{"compound": "trigonal Te", "method": "PET-OMAD-S+D3(BJ) (machine-learned potential)", "remark": "doubtful", "unit cell volume [Å³]": 89.13, "number of atoms in the cell": 3, "volume per atom [Å³]": 29.71}
{"compound": "MgGa2Te4", "space_group": "C2, monoclinic", "method": "PET-OMat-S (machine-learned potential)", "unit cell volume [Å³]": 468.4, "number of formula units Z": 2}
{"compound": "YIn4N5", "space_group": "R-3m, rhombohedral", "method": "DFT-PBEsol", "unit cell volume (hexagonal axes) [Å³]": 387.3, "number of formula units Z": 3, "volume per atom [Å³]": 12.91}
{"compound": "K3CeTh2Se6", "space_group": "C2/m, monoclinic", "method": "r2SCAN+rVV10", "unit cell volume (Z = 2) [Å³]": 723.6}
{"compound": "CdRuPBi", "space_group": "R3m, rhombohedral", "method": "DFT-PBE", "unit cell volume (hexagonal axes) [Å³]": 265.6, "number of formula units Z": 3}
{"compound": "AlB2-type MgB2", "space_group": "P6/mmm", "method": "DFT (r2SCAN)", "unit cell volume [Å³]": 28.65, "number of atoms in the cell": 3}
{"compound": "ScNiCuZn", "space_group": "F-43m, cubic", "method": "DFT (LDA)", "unit cell volume (Z = 4) [Å³]": 211.3, "volume per atom [Å³]": 13.21}
{"compound": "V2AlB6", "space_group": "P6/mmm, hexagonal", "method": "DFT (r2SCAN)", "unit cell volume [Å³]": 72.00, "number of formula units Z": 1}